formula; space group; method; remark; result
W2O3S3; Cmm2; PET-OMat-S+D3(BJ) (machine-learned potential); doubtful: it relaxed to a cell whose proportions differ from the given one's by over 8%; volume of the unit cell (Z = 2) 386.9 Å³
VSn₂S₄Se₂; No. 164; rev-vdW-DF2; -; volume of the unit cell (9 atoms) 199.3 Å³
LaPt₄; No. 139; r2SCAN; -; "volume of the unit cell (Z = 2) 191.9 Å³; volume per atom 19.19 Å³"
Co3CuAu4In4; P2/m; r2SCAN; -; volume of the unit cell (Z = 1) 228.3 Å³
zinc orthotitanate; No. 74; SevenNet-l3i5+D3(BJ) (machine-learned potential); -; volume of the unit cell (28 atoms) 307.8 Å³
barium tellurite; No. 160; HSE06; -; "volume of the unit cell (hexagonal axes) 285.5 Å³; number of atoms in the cell 15"
Cs₃Cu₈Se₆; No. 12; r2SCAN; -; volume of the unit cell (34 atoms) 765.0 Å³
La₃NiCu₂; No. 62; r2SCAN; -; volume of the unit cell (Z = 4) 588.7 Å³
Y₄HfNi₅; No. 123; r2SCAN; -; volume of the unit cell (10 atoms) 184.0 Å³
RuCoPd₂Si₈; No. 10; LDA; -; volume of the unit cell (Z = 1) 172.2 Å³
Ba₂Sc₂Si₂O; No. 139; r²SCAN-L; -; volume of the unit cell (14 atoms) 342.4 Å³
La₂Fe₂CSi₂; No. 12; HISS; -; "volume of the unit cell 241.9 Å³; number of formula units Z 2"
SrMgO₂; No. 123; r²SCAN+U; -; "volume of the unit cell 55.80 Å³; number of atoms in the cell 4; volume per atom 13.95 Å³"
Tl₄CaCd₃F₁₂; No. 229; r2SCAN; -; "volume of the unit cell 689.2 Å³; number of formula units Z 2"
Ba4Sn2SeS7; P1; MACE-MPA-0+D3(BJ) (machine-learned potential); -; "volume of the unit cell 416.7 Å³; number of atoms in the cell 14"
Hf4CoNiP2; Pm; r2SCAN; -; "volume of the unit cell 128.6 Å³; number of formula units Z 1"
LaHgHfAs3; P21/m; r2SCAN; -; "volume of the unit cell (12 atoms) 282.3 Å³; volume per atom 23.53 Å³"
β-palladium hydride; -; MACE-MPA-0 (machine-learned potential); -; volume of the unit cell (Z = 4) 71.73 Å³
In2SiGeO7; Imma; MACE-MPA-0 (machine-learned potential); -; "volume of the unit cell 457.4 Å³; number of atoms in the cell 44"
Zr₂FeGe₂; No. 12; r2SCAN; -; "volume of the unit cell 345.6 Å³; number of formula units Z 4; volume per atom 17.28 Å³"
Ti₂N₂S; No. 36; PBEsol; -; "volume of the unit cell 354.0 Å³; number of atoms in the cell 20; volume per atom 17.70 Å³"
Sr₂Mg₂SiGe; No. 11; PBEsol; -; "volume of the unit cell 304.3 Å³; number of formula units Z 2; volume per atom 25.36 Å³"
Hf₆CN; No. 149; SCAN; -; "volume of the unit cell 138.5 Å³; number of formula units Z 1"
Ba₂SrCl₆; No. 189; HSE06; -; "volume of the unit cell 252.4 Å³; number of atoms in the cell 9; volume per atom 28.05 Å³"